Computed values

Formula; Symmetry; System; Functional; Result
Rb2CrCl2Br2; I4/mmm; spins ferromagnetic; r2SCAN; "N(E) within ~0.4 eV of E_F 0.143 states/eV per atom; spin polarization near the Fermi level 100 %; largest local spin magnetic moment μ_spin 3.585 Bohr magnetons"
scandium iridium tin germanide Sc2Ir4SnGe; P4/mmm; superlattice with 1/1 periodicity; BEEF-vdW; N(E) within ~0.4 eV of E_F 0.257 states/eV per atom
calcium nickel silicide CaNiSi3; I4mm; neutral missing Si atom (4-fold site), 25 atoms/cell; r2SCAN+rVV10; N(E) within ~0.4 eV of E_F 0.307 states/eV per atom
CrNi5; P4/mmm; -; PBEsol; "N(E) within ~0.4 eV of E_F 1.434 states/eV per atom; spin polarization near the Fermi level -33.54 %; largest local spin magnetic moment μ_spin 0.647 Bohr magnetons"
intermetallic BaAuZn; Cmcm; -; HSE12s+SOC; N(E) within ~0.4 eV of E_F 0.540 states/eV per atom
hafnium vanadium molybdenum nitride HfV2MoN2; Imm2; -; PBEsol; N(E) within ~0.4 eV of E_F 0.698 states/eV per atom
copper manganese oxide CuMn2O4; Fd-3m; moments aligned in the same direction; SOGGA11; "N(E) within ~0.4 eV of E_F 0.501 states/eV per atom; spin polarization near the Fermi level -81.86 %; largest local spin magnetic moment μ_spin 2.351 Bohr magnetons"
Mo3B2; P4/mbm; -; HSE12s; N(E) within ~0.4 eV of E_F 0.395 states/eV per atom
Cu3Au-type NbIr3; -; Li replacing Nb, 1 out of 8; PBEsol; N(E) within ~0.4 eV of E_F 0.570 states/eV per atom
intermetallic RhPt; I4_1/amd; -; rev-vdW-DF2; N(E) within ~0.4 eV of E_F 1.597 states/eV per atom
intermetallic Au5Sn; R32; Re replacing Sn, 1 out of 4; HISS; N(E) within ~0.4 eV of E_F 0.311 states/eV per atom
Pt5Ag3; Cm; neutral O interstitial, 32-atom cell; MGGAC; N(E) within ~0.4 eV of E_F 0.643 states/eV per atom